r2SCAN run on KVO2(HPO4) (Pbca) finished: nearest neighbours (H–O) = 1.02 Å, nearest neighbours (P–O) = 1.50 Å, nearest neighbours (V–O) = 1.59 Å, nearest neighbours (K–O) = 2.75 Å
r2SCAN run on CoNi3Si4 (P21/m), (012) surface, no spin finished: surface energy = 1.83 J/m2
r2SCAN+SOC run on YLuGe2 (Pbcm), 2/2 SL finished: volume = 21.8 Å³/atom
r2SCAN run on Ge2Si3C3 (P3m1), shear strain of +1.5% between the [11-20] and [1-100] directions (remark: without LO-TO splitting) finished: highest zone-center phonon = 809 cm-1
HISS run on MnCuCo4Sn2 (P4/mmm), +1.5% biaxial strain in the (001) plane, other dimensions held (remark: doubtful: it relaxed to a cell whose proportions differ from the given one's by over 8%) finished: magnetic moment = 1.48 μB/atom
r2SCAN+SOC run on Ba(OH)I (Pnma), holes finished: Seebeck coefficient at 900 K (doping 1e+18 per cm³) = 761 μV/K, Seebeck coefficient at 900 K (doping 1e+19 per cm³) = 563 μV/K, Seebeck coefficient at 900 K (doping 1e+20 per cm³) = 368 μV/K, Seebeck coefficient at 900 K (doping 1e+21 per cm³) = 186 μV/K
r2SCAN+D3(BJ)-ATM run on Al6NP5 (Pmm2) finished: formation energy = -0.75 eV/atom
r2SCAN+rVV10 run on K2ScSbTe4 (P2/m) finished: energy above hull = 1 meV/atom, cohesive energy = 3.41 eV/atom, density = 4.67 g/cm³, formation energy with spin-orbit coupling = -1.039 eV/atom
r2SCAN run on amorphous CuBP (atomic ratio Cu:B:P = 56:22:22) (remark: a learned potential made the glass; not converged) finished: thermopower at 300 K = 4.5 μV/K
r2SCAN+rVV10 run on Ca(ClO2)2 (Ccce), temp. 600 K finished: lattice thermal conductivity (a) = 3.0 W/(m K)
r2SCAN+rVV10 with HSE06 band edges run on hexagonal Si3N4 (10-10)/monoclinic Ba2Bi2O5 (100) heterostructure finished: valence offset (film less substrate) = -0.284 eV, conduction offset (film less substrate) = 2.78 eV
r2SCAN+U run on Ni3(AsO4)2 (R-3m) finished: mass that the first step gives off as O2 = 4.0 %
r2SCAN run on Al5As3Se3 (Pmm2) finished: distance to the next valence band = 0.51 eV
HSE06 run on Rb3CrV2O8 (P-3m1) finished: calculated band gap = 4.05 eV
r2SCAN run on MgAu7 (Fm-3m) finished: states at Fermi level with spin-orbit coupling = 0.33 per eV per atom
r2SCAN+rVV10 run on SnSbF5 (Pbcm) finished: bulk over shear modulus = 1.88, longitudinal sound speed = 3.01 km/s, transverse sound speed = 1.68 km/s, mean sound speed = 1.87 km/s, Debye temperature = 221 K, minimum lattice thermal conductivity = 0.56 W/(m K)
HSE06 run on Cu2HgSnTeSe3 (Cm) finished: calculated band gap = 0.32 eV
r2SCAN run on BaZr4Ti22Tc24 (P4/mmm) finished: formation energy = -0.45 eV/atom
r2SCAN with HSE06 band edges run on CaMgB14 (Imma), Mg vacancy finished: transition level above valence band (+2/+1) = 0.24 eV, transition level below conduction band (+2/+1) = 1.54 eV, transition level above valence band (+1/0) = 0.73 eV, transition level below conduction band (+1/0) = 1.04 eV, transition level above valence band (0/-1) = 0.81 eV, transition level below conduction band (0/-1) = 0.96 eV
r2SCAN+rVV10 and r2SCAN run on C4H6FKN2O6S (P-1) finished: hole Frohlich coupling = 12.5, mean longitudinal polar phonon = 44 meV
r2SCAN run on HgSO4 (Pmn21) finished: mean Bader charge (Hg) = 1.30 e, mean Bader charge (S) = 4.05 e, mean Bader charge (O) = -1.34 e
HSE06 run on NaLiSc2Hf4S12 (Cm) finished: calculated least direct gap = 2.46 eV, calculated band gap with spin-orbit coupling = 1.77 eV
r2SCAN run on NaCdF4 (P21/c) finished: magnetisation = 0.13 T
r2SCAN+rVV10 run on RbCuScCl6 (C2) finished: electron effective mass = 10.00 m_e